DFT results

- C17H16N2 (P-1): r2SCAN+rVV10 elastic stiffness constant C44 3.1 GPa, elastic stiffness constant C55 9.1 GPa, elastic stiffness constant C66 4.3 GPa, elastic stiffness constant C14 0.9 GPa, elastic stiffness constant C15 2.5 GPa, elastic stiffness constant C16 0.5 GPa
- LiMoP2O7 (P21): r2SCAN+U hole effective mass at 8° from the a axis 7.2 m0, mh* along b 14 m0, hole effective mass mh* at 8° from the (001) normal 25 m0
- PdF4 (palladium tetrafluoride) (Fdd2, no. 43), (010)-oriented surface, terminated by a half layer of F over a half layer of F and Pd: r2SCAN meta-GGA (remark: The electron affinity lies outside the usual range, so it may be wrong) calculated energy gap at the surface 0.47 eV
- PdRhNi2 (P4/mmm, no. 123): r2SCAN meta-GGA magnetic moment 0.8 Bohr magnetons per atom
- VAsO2 (C2/m, no. 12): r2SCAN+U mean atoms-in-molecules (AIM) basin volume for V 7.9 Å3, mean atoms-in-molecules (AIM) basin volume for As 18.0 Å3, mean atoms-in-molecules (AIM) basin volume for O 11.7 Å3
- CuHg2GaS4 (I-4): r2SCAN meta-GGA principal component of the electric field gradient at the copper site -0.76 ×10²¹ V/m², Cu quadrupolar asymmetry parameter ηQ 0.00, Cu quadrupolar coupling constant CQ (absolute value) 4.02 MHz, highest Cu NQR frequency 2.01 MHz, principal component of the electric field gradient at the gallium site -0.70 ×10²¹ V/m², Ga quadrupolar asymmetry parameter ηQ 0.00
- Bi2CeLi3 (P-3m1, no. 164): r2SCAN meta-GGA principal component of the electric field gradient at the bismuth site 4.14 ×10²¹ V/m², Bi quadrupolar asymmetry parameter ηQ 0.02, Bi quadrupolar coupling constant CQ (absolute value) 42.2 MHz, highest Bi NQR frequency 7.04 MHz
- Pd2YSb (P63/mmc, no. 194): r2SCAN meta-GGA atomic volume 20 Å³ per atom
- In2GeSe2 (Pnma, no. 62): r2SCAN+rVV10 magnetic moment 0.0 Bohr magnetons per atom
- PtIrNiCr (Pmmm, no. 47): HISS (remark: doubtful) frequency of the lowest Γ-point optical mode (negative values denote imaginary frequencies) 134.1 cm-1
- ordered Zr0.25Ti0.75N (Pm-3m, no. 221), T/K = 300: r2SCAN meta-GGA wavenumber below which vibrational modes carry 50% of the heat current 134 cm-1, wavenumber below which vibrational modes carry 90% of the heat current 199 cm-1
- Cu12Zn3Ga (P4/mmm): r2SCAN meta-GGA interband ε2 at 0.5 eV 64, interband ε2 at 0.75 eV 19, interband ε2 at 1 eV 7.9, interband ε2 at 1.25 eV 4.2, interband ε2 at 1.5 eV 2.7, interband ε2 at 2 eV 3.6
- TaHfCe2N5 (Cmc21, no. 36): r2SCAN meta-GGA atomic volume 14 Å³ per atom
- BiZnIn2O6 (R3): r2SCAN meta-GGA formation energy -1.5 eV/atom
- ZnFe4C (C2/c, no. 15): r2SCAN meta-GGA DOS at EF 0.59 per eV per atom
- AlAuNb2 (I4/mmm, no. 139): r2SCAN meta-GGA elastic stiffness constant C11 203 GPa, elastic stiffness constant C12 196 GPa, elastic stiffness constant C13 122 GPa, elastic stiffness constant C33 281 GPa, elastic stiffness constant C44 111 GPa, elastic stiffness constant C66 62.2 GPa
- KGdW2O8 (C2/c), at 600 K: r2SCAN meta-GGA wavenumber below which vibrational modes carry 50% of the heat current 55 cm-1, wavenumber below which vibrational modes carry 90% of the heat current 619 cm-1
- Cr2Cs3Br9 (P63/mmc, no. 194), T/K = 300: r2SCAN+U+rVV10 grain-interior phonon thermal conductivity parallel to a at 100 nm grain size 0.43 W/(m·K), lattice contribution to the thermal conductivity along b within one grain of size 100 nm 0.43 W/(m·K), intragranular κ_lat along the c axis (grain size 100 nm) 0.41 W/(m·K)
- CoCaB (P4/nmm, no. 129): r2SCAN+rVV10 principal component of the electric field gradient at the calcium site -2.61 ×10²¹ V/m², Ca quadrupolar asymmetry parameter ηQ 0.00, Ca quadrupolar coupling constant CQ (absolute value) 2.58 MHz, highest Ca NQR frequency 0.552 MHz, principal component of the electric field gradient at the cobalt site 2.93 ×10²¹ V/m², Co quadrupolar asymmetry parameter ηQ 0.00
- CsPuBr2Cl6 (P-1): r2SCAN+rVV10 Pu atomic magnetic moment μ(Pu) 3.16 μB
- MgSrBaP2 (Cmc21, no. 36): r2SCAN+rVV10 shifted to the HSE06 gap calculated offset of the absorption onset above the band gap 0.27 eV, lowest photon energy with direct absorption coefficient α_dir ≥ 10 μm⁻¹ 2.58 eV, coefficient of direct absorption for 589 nm light 1.2 per μm, maximum theoretical PV efficiency for a 0.5-micrometer-thick absorber (direct absorption only) 17.4 %
- trigonal potassium hexahydridosilicate: r2SCAN+D3(BJ) frequency of the lowest Γ-point optical mode (negative values denote imaginary frequencies) 119.2 cm-1, average ε∞ 3.094, n_avg (long-wavelength limit, mean over directions) 1.759, birefringence (ne − no) -0.051
- CuTi5Sb3 (P63/mcm, no. 193): GGA-PBEsol calculated band gap Eg 0.0 eV
- Mo5Nb4Hf (P4/mmm, no. 123): r2SCAN meta-GGA plasma frequency 6.85 eV, RMS Fermi velocity 6.13 ×10⁵ m/s, ρ·λ 7.17 ×10⁻¹⁶ Ω m², minimum plasma frequency 5.88 eV, ħω_p (max) 7.29 eV, resistivity–mean free path product along the best axis 6.33 ×10⁻¹⁶ Ω m²